DFT results

- Ir3MgSc2 (space group Cmmm), Mössbauer signal from 193Ir nuclei: r2SCAN average isomer shift relative to Ir metal 0.68 mm/s
- Sr2RhIr3Sn4 (space group P-4m2), 193Ir Mössbauer spectrum: r2SCAN average isomer shift relative to Ir metal 0.05 mm/s
- Ca2Ga3Ir4Sn (space group P-4m2), Mössbauer signal from 193Ir nuclei: r2SCAN average isomer shift relative to Ir metal 0.34 mm/s
- In2Ir3SnY3 (space group Amm2), Mössbauer signal from 193Ir nuclei: r2SCAN average isomer shift relative to Ir metal 0.92 mm/s